{"compound": "Ra4AsI5", "space_group": "Immm", "method": "r2SCAN+rVV10", "conventional cell volume (Z = 2) [Å³]": 986.8, "volume per atom [Å³]": 49.34}
{"compound": "transjordanite (Ni2P)", "method": "PBE+D3", "unit-cell volume (Z = 3) [Å³]": 97.11, "volume per atom [Å³]": 10.79}
{"compound": "hexagonal Nb5Al3C", "space_group": "#193", "method": "DFT (PBEsol)", "unit cell volume (Z = 2) [Å³]": 277.2}
{"compound": "tetragonal La3SnC", "space_group": "#107", "method": "r2SCAN meta-GGA", "remark": "doubtful: it relaxed to a cell whose proportions differ from the given one's by over 8%", "volume of the conventional unit cell (10 atoms) [Å³]": 300.4}
{"compound": "InAlP2", "space_group": "Cm", "method": "MACE-MPA-0 (machine-learned potential)", "volume of the unit cell (24 atoms) [Å³]": 564.1, "volume per atom [Å³]": 23.50}
{"compound": "tetragonal LaScNb2O8", "space_group": "#82", "method": "DFT (PBEsol)", "unit cell volume [Å³]": 293.7, "number of formula units Z": 2, "volume per atom [Å³]": 12.24}
{"compound": "Zn2TiGeO6", "space_group": "R3", "method": "DFT (PBE)", "unit-cell volume (hexagonal axes, Z = 3) [Å³]": 307.1, "volume per atom [Å³]": 10.24}
{"compound": "tetragonal Li2Bi2O2SSe", "space_group": "#99", "method": "SevenNet-l3i5+D3(BJ) (machine-learned potential)", "cell volume (Z = 1) [Å³]": 134.3}
{"compound": "rhombohedral Fe4CoAl2", "space_group": "#166", "method": "DFT-LDA", "cell volume (hexagonal axes, 21 atoms) [Å³]": 226.5}
{"compound": "tetragonal CeCu4Al8", "space_group": "#139", "method": "r2SCAN meta-GGA", "unit-cell volume [Å³]": 397.5, "number of formula units Z": 2}
{"compound": "FeCo3", "space_group": "Fm-3m", "method": "r2SCAN meta-GGA", "unit-cell volume (Z = 4) [Å³]": 178.9, "volume per atom [Å³]": 11.18}
{"compound": "HgCd3S3Te", "space_group": "R3m", "method": "DFT (PBEsol)", "unit cell volume (hexagonal axes) [Å³]": 647.6, "number of formula units Z": 3, "volume per atom [Å³]": 26.98}